Calculations on SrRuO3 [Imma] with PBEsol+DMFT yield an electronic specific heat coefficient C_el/T of 38.540 mJ/(mol K²). Experimentally, SrRuO3 (Pnma) has a Sommerfeld coefficient of 33 mJ/(mol K²).
Calculations on orthorhombic disilver chromate (Ag2CrO4) with r2SCAN yield a vibrational entropy S_vib at T = 50 K of 38.5 J/(mol K), a vibrational entropy S_vib at T = 100 K of 85.4 J/(mol K), a vibrational entropy S_vib at T = 200 K of 156.8 J/(mol K), a vibrational entropy S_vib at T = 298 K of 208.6 J/(mol K), a vibrational entropy S_vib at T = 600 K of 315.0 J/(mol K) and a vibrational entropy S_vib at T = 1000 K of 399.7 J/(mol K). In the lab, it shows a standard entropy of 51.8 cal/(mol K) (298 K).
With r2SCAN, we obtain for MgCu5Al2 [P4/mmm] an E_hull of 60 meV atom⁻¹, a cohesive energy per atom of 3.71 eV atom⁻¹, a DOS at E_F of 0.24 per eV per atom, a γ_bare of 4.48 mJ/(mol K²) and a density of 6.35 g/cm³.
Calculations on Ba10Ag4Au [R-3m] with r2SCAN yield an E_hull of 58 meV atom⁻¹, a cohesive energy per atom of 2.55 eV atom⁻¹, a DOS at E_F of 1.12 per eV per atom, a γ_bare of 39.6 mJ/(mol K²), a density of 5.02 g/cm³ and a formation enthalpy with spin-orbit coupling of -0.203 eV atom⁻¹.
With r2SCAN, we obtain for Pt5Mg2Sb [Pbam] an E_hull of 0.0 meV atom⁻¹, a cohesive energy per atom of 4.97 eV atom⁻¹, a DOS at E_F of 0.43 per eV per atom, a γ_bare of 8.00 mJ/(mol K²), a density of 14.92 g/cm³ and a formation enthalpy with spin-orbit coupling of -0.630 eV atom⁻¹.
Calculations on FeSbTe [P2/m] with r2SCAN yield an E_hull of 106 meV atom⁻¹, a cohesive energy per atom of 3.14 eV atom⁻¹, a DOS at E_F of 0.33 per eV per atom, a γ_bare of 2.37 mJ/(mol K²), a density of 7.65 g/cm³ and a formation enthalpy with spin-orbit coupling of 0.021 eV atom⁻¹. As measured, FeSbTe (arsenopyrite type, P21/c) has a density of 7.97 g/cm³ (298 K, X-ray density).
Calculations on Rh2LaCaN2 [P-4m2] with r2SCAN yield an E_hull of 0.0 meV atom⁻¹, a cohesive energy per atom of 5.29 eV atom⁻¹, a DOS at E_F of 0.34 per eV per atom, a γ_bare of 4.80 mJ/(mol K²) and a density of 6.67 g/cm³.
With r2SCAN, we obtain for glassy Ni0.5W0.17Ta0.08B0.25 (remark: a learned potential made the glass) an electronic density of states at the Fermi energy of 0.62 per eV per atom and a band-structure Sommerfeld coefficient γ_band of 1.8 ×10⁻⁴ k_B/K per atom.
With r2SCAN, we obtain for Au3V4Ti2C3 [C2/c] an E_hull of 48 meV atom⁻¹, a cohesive energy per atom of 5.65 eV atom⁻¹, a DOS at E_F of 0.61 per eV per atom, a γ_bare of 17.2 mJ/(mol K²), a density of 9.99 g/cm³ and a formation enthalpy with spin-orbit coupling of -0.566 eV atom⁻¹.
With PBEsol+DMFT, we obtain for SnPbTi2Zr2 [I4mm] an electronic specific heat coefficient C_el/T of 21.588 mJ/(mol K²).
With r2SCAN, we obtain for CaPd4Sn2 [I4/mcm] an E_hull of 0.0 meV atom⁻¹, a cohesive energy per atom of 4.25 eV atom⁻¹, a DOS at E_F of 0.35 per eV per atom, a γ_bare of 5.88 mJ/(mol K²), a density of 8.52 g/cm³ and a formation enthalpy with spin-orbit coupling of -0.668 eV atom⁻¹.
With PBEsol, we obtain for ordered InSe0.5S0.5 [R3m] a lowest optical phonon frequency at Γ (imaginary shown as negative) of 50.77 cm-1, a direction-averaged CLTE at room temperature of 17.66 10⁻⁶/K, a Grüneisen parameter at room temperature of 1.417, a C_p at room temperature of 49.32 J/(mol K) and a S_298.15 of 87.50 J/(mol K).